titanium niobium carbide Ti2NbC (C2/m); DFT (r2SCAN); vibrational entropy (50 K) 6.4 J/(mol K); vibrational entropy (100 K) 23.6 J/(mol K); vibrational entropy (200 K) 59.6 J/(mol K); vibrational entropy (298 K) 89.2 J/(mol K); vibrational entropy (600 K) 150.8 J/(mol K); vibrational entropy (1000 K) 199.6 J/(mol K)